DFT results

crystal & space group & system & method & result & observed \\
\hline
β-brass (CuZn) & - & - & rVV10 & computed E$_{gap}$ 0.00 eV & band gap = 0 eV (metallic, no gap) \\
Ba$_2$Cu$_2$Te$_2$Se & R-3m & - & GGA-PBE & crystal density 5.78 g/cm^3; decomposition energy (negative if stable) 69 meV atom⁻¹; E$_{coh}$ per atom 3.67 eV atom⁻¹ & - \\
CaVO$_3$ & P4mm & - & r2SCAN+U & enthalpy of formation -2.88 eV atom⁻¹ & - \\
CaB2O4 & C2 & - & r²SCAN & enthalpy of formation -2.90 eV atom⁻¹ & CaB2O4 (Pbcn): formation enthalpy = -3.0071 eV/atom (298 K) \\
AgMgF$_5$ & C2/c & - & r²SCAN & computed E$_{gap}$ 1.75 eV & - \\
HgZnS2 & P3m1 & +3% uniaxial strain along [11-20], other dimensions held & PBE+D3 & computed direct band gap 0.381 eV & - \\
ThBeSi & P6$_3$/mmc & - & GGA-PBE & enthalpy of formation -0.66 eV atom⁻¹ & - \\
Ti2MnRh5B2 & P4/mbm & - & GGA-PBEsol & total magnetic moment per atom 0.00 μB per atom & - \\
PbPdTe & P2$_1$3 & - & r2SCAN+rVV10 & enthalpy of formation -0.39 eV atom⁻¹ & - \\
wurtzite MgS & P63mc & - & r2SCAN+rVV10 & total magnetic moment per atom 0.00 μB per atom & - \\
ordered Sr$_{0.5}$Ca$_{0.5}$Mg$_2$Sb$_2$ & C2/m & - & GGA-PBEsol & average distance d$_{avg}$ from Ca to the 6 nearest atoms 3.275 Å; average distance d$_{avg}$ from Sr to the 6 nearest atoms 3.312 Å & - \\
ordered Sc$_{0.25}$In$_{0.25}$Al$_{0.5}$N & P4mm & - & GGA-PBEsol & frequency of the lowest Γ-point optical mode (negative values denote imaginary frequencies) 52.95 1/cm & - \\